geikielite (MgTiO3) [R-3] / B1WC / cell volume V (hexagonal axes): 301.1 Å³ / number of atoms in the cell: 30
CaLa₂Sb₂ [P4/mbm] / r2SCAN+rVV10 / cell volume V: 321.9 Å³ / number of atoms in the cell: 10 / volume per atom: 32.19 Å³
Sc₄SiGeSe₂ [P2/m] / PBEsol / cell volume V: 159.2 Å³ / number of atoms in the cell: 8
NaCuF₂ [R-3m] / SevenNet-l3i5 (machine-learned potential) / cell volume V (hexagonal axes): 171.7 Å³ / number of atoms in the cell: 12
Cs₂AgTaSe₄ [Fddd] / r²SCAN / cell volume V (64 atoms): 2321 Å³
Cs₃UPu₂Se₆ [C2/m] / r2SCAN+rVV10 / cell volume V: 811.2 Å³ / number of atoms in the cell: 24
SrAlSnH [P4/nmm] / r²SCAN / cell volume V: 177.0 Å³ / number of atoms in the cell: 8
MnGe4Se2Te3 [I4mm] / PET-OMat-S (machine-learned potential) / cell volume V (Z = 2): 507.9 Å³